{"compound": "C14 Laves phase TiCr2", "method": "HSE", "conventional cell volume (12 atoms) [Å³]": 198.5}
{"compound": "Ca16La7AlSb8O48", "space_group": "No. 1", "method": "r²SCANh", "conventional cell volume (80 atoms) [Å³]": 1096, "volume per atom [Å³]": 13.70}
{"compound": "La2O2Te", "space_group": "I4/mmm", "method": "GGA-PBE", "conventional cell volume [Å³]": 225.7, "number of formula units Z": 2, "volume per atom [Å³]": 22.57}
{"compound": "Ta7B2C6", "space_group": "No. 164", "method": "r²SCAN", "conventional cell volume (Z = 2) [Å³]": 321.3}